Simulation summary

## FeCoPdNi in Pmmm
DFT (PBEsol) results
unit cell volume (4 atoms): 47.19 Å³

## RbCsI2Se6 in Pm
DFT (PBEsol) results
unit cell volume: 351.8 Å³
number of formula units Z: 1

## BaZnGe2Se6 in P1
DFT (PBEsol) results
conventional cell volume: 515.4 Å³
number of formula units Z: 2

## SbNbO4 in Cmmm
SevenNet-0 (machine-learned potential) results
unit-cell volume: 166.7 Å³
number of formula units Z: 2

## SnSi3O8 in Cmmm
PET-OMAD-S (machine-learned potential) results
conventional cell volume: 213.0 Å³
number of atoms in the cell: 24

## Na3AgCrO5 in P21/m
r2SCAN+U results
volume of the unit cell: 311.0 Å³
number of atoms in the cell: 20

## Ag6Ge4Si6P12S in I-43m
r2SCAN meta-GGA results
cell volume V: 1143 Å³
number of atoms in the cell: 58

## TaIrRhZn in I-4m2
DFT-LDA results
cell volume V: 114.1 Å³
number of atoms in the cell: 8

## Cu2Au7 in P-31m
r2SCAN meta-GGA results
volume of the unit cell (Z = 1): 147.4 Å³
volume per atom: 16.38 Å³

## CdHgS2 in P-4m2
r2SCAN meta-GGA results
volume of the unit cell: 103.3 Å³
number of atoms in the cell: 4

## MnPd14Bi in P4/mmm
r2SCAN meta-GGA results
cell volume V: 247.2 Å³
number of formula units Z: 1
volume per atom: 15.45 Å³

## Pb3BiV3O12 in Cc
r2SCAN meta-GGA results
cell volume: 1259 Å³
number of formula units Z: 4
volume per atom: 16.57 Å³

## LiLaPd2 in Fm-3m
r2SCAN meta-GGA results
unit cell volume: 327.8 Å³
number of atoms in the cell: 16
volume per atom: 20.49 Å³

## Ru4Ir5 in I4/mmm
r2SCAN+SOC results
unit cell volume (18 atoms): 250.2 Å³

## BaAl2Po4 in I422
DFT (PBEsol) results
unit cell volume (14 atoms): 509.4 Å³

## Ni5PtSi3 in Amm2
AM05 results
remark: doubtful: it relaxed to a cell whose proportions differ from the given one's by over 8%
unit cell volume: 203.0 Å³
number of atoms in the cell: 18